First-principles data

When Mg2NbB6 in P6/mmm (spin-orbit: if heavy) is calculated with r²SCAN, the logarithmic average phonon frequency ω_log in r2SCAN, including any spin-orbit correction is 34.4 meV, the London magnetic penetration depth of the defect-free crystal (r2SCAN plus any SOC correction) is 55 nm, the clean-limit coherence length (r2SCAN, with any SOC correction) is 1238 nm, the relative spread of the superconducting gap over the Fermi surface (r2SCAN, with any SOC correction) is 189 % and the λ⟨ω²⟩ (r2SCAN, with any SOC correction) is 1146 meV².
When MoNiB2 in Pnma (spin-orbit: if heavy) is calculated with r²SCAN, the logarithmic average phonon frequency ω_log in r2SCAN, including any spin-orbit correction is 25.8 meV and the λ × mean-squared phonon energy is 389 meV².